DFT results

* orthorhombic rubidium iron sulfide RbFeS2 in Immm, No. 71: r2SCAN+rVV10 unit-cell volume (Z = 4) 414.4 Å³
* monoclinic zirconium vanadium oxide ZrVO4 in P2/c, No. 13: r2SCAN+U+rVV10 unit-cell volume (12 atoms) 124.1 Å³, volume per atom 10.34 Å³